Simulation summary

| Formula | Symmetry | Theory | Remark | Magnetic moment [μB/formula unit] |
|---|---|---|---|---|
| tetragonal Ba$_{3}$Ho$_{2}$O$_{5}$Cl$_{2}$ | No. 139 | r2SCAN | 4f moments left out | 0.00 |